First-principles data

Within r²SCAN+rVV10 with HSE06 band edges, S on F's site in L-SbOF in Pnma (remark: further charges may be stable) is found to have an emission linewidth at 300 K for electron capture by the 0 charge state of 0.50 eV.
Within r2SCAN, SrPuO5 in C2/c is found to have an E above hull of 200 meV per atom, a cohesive energy per atom of 5.14 eV per atom, a calculated density of 5.68 g cm⁻³ and a formation energy per atom including spin-orbit coupling of -2.495 eV per atom.
Ca3PbS8Sr3 in R-3m, #166 was studied in r2SCAN (remark: without LO-TO splitting), where its highest optical phonon frequency at Γ equals 267 1/cm.
Within r2SCAN, AsPt8Sr2 in Amm2, #38 is found to have a real part of the dielectric function at 633 nm of -8.1 and an ε2 at 633 nm of 24.
Within r2SCAN, Cr3Si-type PtTa3 is found to have a bulk elastic modulus of 240 GPa.
Within r2SCAN, B4C in P1 is found to have a B of 222 GPa. Experimentally, B4C (rhombohedral, R-3m) has a bulk modulus of 254 GPa (298 K).
Within r2SCAN, CaNOY in P4/mmm, #123 is found to have an electron polaron coupling constant α of 1.19, an electron-polaron binding energy Eb of 82 meV, a polaron-renormalized electron effective mass of 0.37 m_e, a Fröhlich coupling constant α for holes of 1.42, an E_bind of the hole polaron of 98 meV and a hole polaron effective mass of 0.58 m_e.
Within r2SCAN, CuMg11Y in C2/m, #12 (remark: metallic, and in good metals electrons carry most of the heat) is found to have a B/G of 1.39, a longitudinal wave speed cL of 6.03 km/s, a transverse wave speed cT of 3.65 km/s, a vm of 4.03 km/s, a T_Debye of 428 K and a minimal lattice thermal conductivity (k_min) of 0.94 W m-1 K-1.
Within HSE06, Cs4OTl2 in R-3m, #166 is found to have a calculated bandgap Eg for a single spin orientation of 0.67 eV.
CuLaPd in P-6m2, #187 was studied in r2SCAN, where its real part of the dielectric function at 633 nm equals 3.8 and its ε2 at 633 nm equals 13.
Within r²SCAN+rVV10, R-3c TeO3(12-32) on P42/mnm TiO2(110) is found to have a work of separation W_sep of 0.390 J m⁻², a shortest nearest-neighbour distance across the interface of 1.86 angstrom and an interface dipole potential of 1.77 eV.
Within HSE06, S2V in P63mc, #186 is found to have a calculated Eg (monolayer) of 0.58 eV.
BiO4Rb2Sb in C2, #5 (uniaxial [100] strain of +3%, laterally clamped) was studied in RS-DDH+SOC, where its calculated energy band gap equals 3.85 eV.
Within r2SCAN, Zr2CuZn in P4/mmm is found to have an elastic shear modulus of 27.5 GPa, a Young's modulus E of 76.7 GPa, a Poisson's coefficient ν of 0.39, a calculated density of 7.27 g cm⁻³, a B of 118 GPa and a universal anisotropic index of 2.0.
Within HSE06+SOC, Al0.6875Ga0.3125Sb/In0.8125Ga0.1875As0.4375Sb0.5625 on GaSb(001) is found to have a ΔEc (In0.8125Ga0.1875As0.4375Sb0.5625 relative to Al0.6875Ga0.3125Sb) of -1.061 eV, a ΔEv (Al0.6875Ga0.3125Sb relative to In0.8125Ga0.1875As0.4375Sb0.5625) of -0.167 eV, a calculated band gap Eg of Al0.6875Ga0.3125Sb of 1.335 eV and a calculated band gap Eg of In0.8125Ga0.1875As0.4375Sb0.5625 of 0.107 eV.
BiF6Na2Rb in R3, #146 was studied in r2SCAN, where its electron eff. mass (ab plane) equals 1.3 m_e and its electron effective mass along [001] equals 0.62 m_e.
Within PBEsol, a Ni_{Ir} center in BiIrTi6 in Pm-3, #200 (1 out of 4) is found to have a near-Fermi-level density of states (DOS, window half-width ≈ 0.4 eV) of 1.144 states/eV per atom.
HgMn3SeTe3 in P3m1, #156 (in the HgZn3SeTe3 lattice) was studied in PBEsol, where its lowest Γ-point phonon frequency excluding acoustic modes (imaginary reported as negative) equals 15.59 1/cm.
Ge3NiY in Cmmm, #65 was studied in r2SCAN, where its plasma frequency equals 4.2 eV, its square root of the mean-square Fermi velocity equals 0.70 ×10⁶ m/s, its DOS at EF summed over both spin channels equals 0.24 per eV per atom, its electron-phonon coupling strength equals 0.43, its transport electron-phonon coupling constant equals 0.43 and its phonon energy at which the cumulative transport electron-phonon coupling reaches half its total equals 13 meV.
Co3Mn2Si in Cmmm, #65 was studied in r²SCAN+DMFT at 600 K with a fixed double counting, where its percentage of magnetic-ion-derived states at the poorer edge of the DMFT gap Eg, reported as 0 if Eg is zero or set by a wide band equals 0.00 % and its average long-lived magnetic moment of the Mn atoms from DMFT equals 3.28 μ_B.
PtS2 in R-3m, #166 (for T = 600 K) was studied in r²SCAN+rVV10, where its lattice heat conductivity equals 38 W m-1 K-1, its lattice contribution to thermal conductivity in the isotopically pure limit equals 38 W m-1 K-1, its κ_lat (grain size 100 nm) equals 19 W m-1 K-1, its lattice thermal diffusivity equals 18 mm²/s, its CV per unit volume equals 2.08 MJ/(m³ K) and its heat-capacity-weighted phonon–phonon linewidth in per cent of frequency equals 0.64.
Within HSE06, a H_{i} center in CaCo2O4 in Pnma, #62 is found to have a (+/0) level relative to the valence band maximum of 1.82 eV and a (+/0) level's depth below the conduction band minimum of 1.74 eV.
LiPa3Rb4S8 in R-3m, #166 was studied in r²SCAN+rVV10, where its calculated band gap including spin-orbit coupling equals 0.00 eV.
Within r2SCAN, L12 TaCo3 in Pm-3m (+0.8% biaxial strain in the (111) plane) is found to have a near-Fermi-level density of states (DOS, window half-width ≈ 0.2 eV) of 0.702 states/eV per atom, a mean Fermi speed of 2.948 10⁵ m/s, an E_strain of 2.732 meV per atom and an average in-plane stress (σxx + σyy)/2 (tensile > 0) of 4.568 GPa.